Zr₂Ni₃Rh₃ (space group No. 47); r²SCAN; cell volume (8 atoms) 113.0 Å³
RuFe2Al3 (space group P4/mmm); r²SCAN (remark: doubtful: it relaxed to a cell whose proportions differ from the given one's by over 8%); cell volume 77.40 Å³; number of atoms in the cell 6; volume per atom 12.90 Å³
Na₃Tl₄ (space group No. 166); r²SCAN; cell volume (hexagonal axes) 600.8 Å³; number of formula units Z 3
wurtzite AlAs (space group P63mc); rSCAN; cell volume (4 atoms) 91.56 Å³